First-principles data

compound & space group & functional & remark & K/μ & longitudinal sound velocity [km s⁻¹] & shear wave velocity [km s⁻¹] & average elastic wave velocity v$_m$ [km s⁻¹] & θ$_{Debye}$ [K] & lower limit of lattice thermal conductivity [W m-1 K-1] \\
\hline
Ag$_3$PdF$_6$ & P2$_1$/c & r2SCAN & - & 7.24 & 3.47 & 1.19 & 1.35 & 165 & 0.55 \\
TaNb$_6$W & P4/mmm & r2SCAN & metallic, and in good metals electrons carry most of the heat & 5.69 & 4.68 & 1.77 & 2.00 & 229 & 0.67 \\
YSc2AgC & P4/mmm & r2SCAN & metallic, and in good metals electrons carry most of the heat & 1.58 & 5.87 & 3.44 & 3.82 & 418 & 0.96 \\
Cu$_5$InSi & P4/mmm & r2SCAN & metallic, and in good metals electrons carry most of the heat & 3.06 & 4.82 & 2.30 & 2.58 & 321 & 0.91 \\
Y$_3$Pt$_4$Ge$_4$ & Immm & r2SCAN & metallic, and in good metals electrons carry most of the heat & 1.95 & 4.70 & 2.59 & 2.89 & 325 & 0.78 \\
Ba2MgAl & Imm2 & r2SCAN & metallic, and in good metals electrons carry most of the heat & 1.72 & 3.13 & 1.79 & 1.99 & 177 & 0.33 \\
Ca$_2$PdAu$_3$Al$_4$ & P$\bar{4}$m2 & r2SCAN & metallic, and in good metals electrons carry most of the heat & 3.79 & 4.02 & 1.78 & 2.00 & 221 & 0.58 \\
Sc$_6$As$_3$P$_2$S & C2/m & r2SCAN & metallic, and in good metals electrons carry most of the heat & 1.43 & 6.71 & 4.04 & 4.47 & 494 & 1.1 \\
NaCaLuH$_6$ & P$\bar{6}$ & r2SCAN & - & 1.29 & 5.04 & 3.12 & 3.44 & 464 & 1.3 \\
CaNi$_2$Al$_8$ & Pbam & r2SCAN & metallic, and in good metals electrons carry most of the heat & 1.53 & 7.27 & 4.30 & 4.76 & 562 & 1.4 \\
Sr2Rh2Si & C2/c & r2SCAN & metallic, and in good metals electrons carry most of the heat & 2.53 & 3.89 & 1.98 & 2.22 & 234 & 0.55 \\
Ti4InSn & C2/m & r2SCAN & metallic, and in good metals electrons carry most of the heat & 1.78 & 5.65 & 3.20 & 3.56 & 403 & 0.97 \\
Fe$_2$Rh$_5$Ir & I4/mmm & r2SCAN & metallic, and in good metals electrons carry most of the heat & 1.95 & 5.85 & 3.23 & 3.60 & 450 & 1.2 \\
Rh$_4$In$_3$Al & P4/mmm & r2SCAN & metallic, and in good metals electrons carry most of the heat & 2.35 & 5.22 & 2.72 & 3.04 & 362 & 0.95 \\
MgSn$_2$O$_5$ & Cmcm & r2SCAN & - & 2.28 & 6.65 & 3.50 & 3.91 & 495 & 1.4 \\
Zr$_6$RuIr & I4/mmm & r2SCAN & metallic, and in good metals electrons carry most of the heat & 2.37 & 4.75 & 2.47 & 2.76 & 302 & 0.73 \\